rhombohedral Ag1 Cu3 S5 (R3m, #160); r²SCAN; net magnetic moment: 0.0 μB per atom
H2CoO2 (P-3m1); r²SCAN; net magnetic moment: 0.6 μB per atom
BaZnO2 (Cmcm); r²SCAN; net magnetic moment: 0.0 μB per atom
rhombohedral Ba3 Ho4 O9 (R32, #155); HSE (remark: 4f moments left out); net magnetic moment: 0.0 μB per atom
cubic Ag1 F2 K1 (Fd-3m, #227); r²SCAN; net magnetic moment: 0.0 μB per atom
hexagonal B2 Eu1 Ir3 (P6/mmm, #191); r²SCAN; net magnetic moment: 1.1 μB per atom
tetragonal Hf1 Se1 Ta1 (P4/nmm, #129); r²SCAN; net magnetic moment: 0.0 μB per atom
tetragonal Cl1 F2 Fe1 (I4_1/amd, #141); r2SCAN+U; net magnetic moment: 0.0 μB per atom
tetragonal Cr1 H2 Li3 O2 (I4/mmm, #139); r²SCAN; net magnetic moment: 0.0 μB per atom
Ba2PbBi3Sb2 (Cmmm); optB86b-vdW; net magnetic moment: 0.0 μB per atom
Li2PbO3 (C2/m); r²SCAN; net magnetic moment: 0.0 μB per atom
LaCuS2 (Pa-3); r²SCAN; net magnetic moment: 0.0 μB per atom